Computed values

Q: What does PET-MAD-S 1.6+D3(BJ) (machine-learned potential) give for tetradymite-type Sb₂SeTe₂ (space group R3̄m, No. 166)?
A: The unit cell volume (hexagonal axes, Z = 3) is 466.0 Å³ and the volume per atom is 31.07 Å³.

Task: estimate the HSE06 result for PbCdSn₂Te₂Se₂ (space group Pmmm, No. 47).
Answer: conventional cell volume (8 atoms) 234.1 Å³ and volume per atom 29.26 Å³

Task: estimate the PBEsol result for MnFePd3Ni3 (space group P-4m2).
Answer: unit cell volume 100.2 Å³ and number of atoms in the cell 8

Task: estimate the PBEsol result for SnSiO₄ (space group C222₁, No. 20).
Answer: cell volume (24 atoms) 387.5 Å³ and volume per atom 16.15 Å³

Q: What does LDA give for NbSe2 (space group R-3m)?
A: The volume of the conventional unit cell (hexagonal axes, Z = 3) is 186.8 Å³.

Q: What does r²SCAN give for NaPt8 (space group C2/m)?
A: The cell volume (72 atoms) is 1101 Å³.

Q: What does PBEsol give for Pt₂Bi₃P (space group P2₁, No. 4)?
A: The unit cell volume is 272.5 Å³ and the number of atoms in the cell is 12.

Q: What does MACE-MPA-0 (machine-learned potential) give for BaSrTi2O6 (space group R3m)?
A: The conventional cell volume (hexagonal axes) is 387.8 Å³ and the number of atoms in the cell is 30.

Task: estimate the HSEsol result for Ti2V3Mo (space group R-3m).
Answer: unit cell volume (hexagonal axes) 263.5 Å³ and number of atoms in the cell 18

Q: What does MACE-MPA-0 (machine-learned potential) give for MoSi₃C₄ (space group Cm, No. 8)?
A: The unit cell volume (Z = 4) is 353.6 Å³.

Task: estimate the r²SCAN result for HfZr₂PdNi₃P₄ (space group Pm, No. 6).
Answer: unit cell volume (11 atoms) 166.4 Å³ and volume per atom 15.12 Å³

Task: estimate the rMS-RPBEl result for Cu₂GaAlSe₄ (space group I4̄, No. 82).
Answer: unit cell volume (16 atoms) 354.6 Å³

Task: estimate the MACE-MPA-0 (machine-learned potential) result for BaSrPt₂Sb₆ (space group Amm2, No. 38).
Answer: unit cell volume 565.7 Å³ and number of formula units Z 2

Task: estimate the PBE+U result for CaMn₆O₈ (space group Fm3̄m, No. 225).
Answer: volume of the unit cell 903.6 Å³ and number of atoms in the cell 60

Q: What does r²SCAN give for CsNaLiTaS₄ (space group I4̄, No. 82)?
A: The unit cell volume is 446.0 Å³, the number of atoms in the cell is 16 and the volume per atom is 27.88 Å³.

Q: What does PBE give for KInSe₂ (space group C2/c, No. 15)?
A: The volume of the unit cell (Z = 16) is 2139 Å³.

Q: What does r²SCAN give for Pd2CuIn (space group P3m1)?
A: The volume of the conventional unit cell is 63.53 Å³ and the number of formula units Z is 1.

Task: estimate the HSE06 result for CaMg₂P₂ (space group P3̄m1, No. 164).
Answer: conventional cell volume 107.7 Å³, number of atoms in the cell 5 and volume per atom 21.54 Å³

Task: estimate the r2SCAN+rVV10 result for BeCdAs4 (space group F222).
Answer: unit cell volume (24 atoms) 506.9 Å³

Task: estimate the PET-MAD-S 1.6+D3(BJ) (machine-learned potential) result for tetragonal PbTiO3 (space group P4mm).
Answer: unit-cell volume (5 atoms) 62.87 Å³

Q: What does r²SCAN give for TiMo2Ru3 (space group P4/mmm)?
A: The cell volume is 87.29 Å³ and the number of atoms in the cell is 6.

Task: estimate the EAM (force field) result for Pd5Cu3 (space group C2/m).
Answer: volume of the conventional unit cell 448.3 Å³ and number of atoms in the cell 32

Task: estimate the r²SCAN result for TiRu2Ge (space group Fm-3m).
Answer: unit cell volume (16 atoms) 220.3 Å³

Q: What does r²SCAN give for HgZn₃Te₄ (space group Pmn2₁, No. 31)?
A: The volume of the conventional unit cell is 481.4 Å³ and the number of atoms in the cell is 16.